1. FeNiRh (I4mm): DFT-r2SCAN log-log slope of magnetic moment versus volume 0.43, incompressibility K 205 GPa
2. GdMnSi (P4/nmm): DFT-r2SCAN log-log slope of magnetic moment versus volume 0.25, incompressibility K 79.2 GPa
3. ErNi₄Au (F4̄3m): DFT-r2SCAN (remark: 4f moments left out) log-log slope of magnetic moment versus volume 2.22, incompressibility K 165 GPa
4. Ni2Pd3 (C2/c): DFT-r2SCAN log-log slope of magnetic moment versus volume 0.30
5. Rb₄LiZn₃F₁₂ (Im3̄m): DFT-r2SCAN log-log slope of magnetic moment versus volume 0.08, incompressibility K 61.3 GPa
6. Sc₂P (P4/nmm): DFT-r2SCAN log-log slope of magnetic moment versus volume 2.16, incompressibility K 96.4 GPa
7. Ti₃FeAl₃Ge₂ (P6̄2m): DFT-r2SCAN log-log slope of magnetic moment versus volume 6.32, incompressibility K 124 GPa
8. Ba4GaSi3 (Pmm2): DFT-r2SCAN log-log slope of magnetic moment versus volume -1.97, incompressibility K 30.7 GPa
9. SrCoSbO5 (C2/c): r2SCAN+U log-log slope of magnetic moment versus volume 0.02, incompressibility K 105 GPa
10. Zr₃Co₂Rh (P4/mmm): DFT-r2SCAN log-log slope of magnetic moment versus volume 1.43, incompressibility K 148 GPa
11. Ta₂Mn₃Ir (R3̄m): DFT-r2SCAN log-log slope of magnetic moment versus volume 1.56, incompressibility K 176 GPa
12. LiYMo₃O₈ (P3m1): r2SCAN+U log-log slope of magnetic moment versus volume 0.87, incompressibility K 121 GPa
13. SrAuVTe₃ (P2₁/m): r2SCAN+rVV10 log-log slope of magnetic moment versus volume 0.49, incompressibility K 39.9 GPa
14. CeOs₂Si₂ (I4/mmm): DFT-r2SCAN log-log slope of magnetic moment versus volume 1.07, incompressibility K 152 GPa
15. ScCoRuSn (F4̄3m): DFT-r2SCAN log-log slope of magnetic moment versus volume 5.59, incompressibility K 142 GPa
16. MnCu₅Al₆ (Immm): DFT-r2SCAN log-log slope of magnetic moment versus volume 1.98, incompressibility K 129 GPa
17. Fe3Co2Pt3 (Immm): DFT-r2SCAN log-log slope of magnetic moment versus volume 0.48, incompressibility K 209 GPa
18. CaCrAs₂ (R3̄m): DFT-r2SCAN log-log slope of magnetic moment versus volume 0.85, incompressibility K 70.4 GPa
19. MgRh3In3 (R-3m): DFT-r2SCAN log-log slope of magnetic moment versus volume 2.46, incompressibility K 132 GPa
20. Ni₂O(PO₄) (I4₁/amd): r2SCAN+U log-log slope of magnetic moment versus volume 0.44, incompressibility K 165 GPa
21. La2CoSi3 (Fmmm): DFT-r2SCAN log-log slope of magnetic moment versus volume 1.92, incompressibility K 88.2 GPa
22. Sc₆MnAl₂ (P6̄2m): DFT-r2SCAN log-log slope of magnetic moment versus volume 1.71, incompressibility K 65.4 GPa
23. YCo₂Sn₂ (P2₁/m): DFT-r2SCAN log-log slope of magnetic moment versus volume 3.20, incompressibility K 86.1 GPa
24. TmCr₂Si₂ (I4/mmm): DFT-r2SCAN (remark: 4f moments left out) log-log slope of magnetic moment versus volume 1.19, incompressibility K 104 GPa
25. Sc₅ZrRh₄ (P4/mmm): DFT-r2SCAN log-log slope of magnetic moment versus volume 4.75, incompressibility K 119 GPa
26. Ti₄GaSb (P4/mcc): DFT-r2SCAN log-log slope of magnetic moment versus volume 3.89, incompressibility K 110 GPa
27. FeNi₄Cu₂ (C2/m): DFT-r2SCAN log-log slope of magnetic moment versus volume 0.68, incompressibility K 195 GPa
28. double perovskite Sr₂CeIrO₆: DFT-r2SCAN log-log slope of magnetic moment versus volume 0.26, incompressibility K 151 GPa
29. Sc₂Co₂Si (Immm): DFT-r2SCAN log-log slope of magnetic moment versus volume 2.92, incompressibility K 120 GPa
30. Mn8Co (I4/mmm): DFT-r2SCAN log-log slope of magnetic moment versus volume 0.63, incompressibility K 87.6 GPa
31. YTiSn (P4/nmm): DFT-r2SCAN log-log slope of magnetic moment versus volume 0.47, incompressibility K 80.5 GPa
32. MnCo₄Ga₃ (Pmmm): DFT-r2SCAN log-log slope of magnetic moment versus volume 1.46, incompressibility K 168 GPa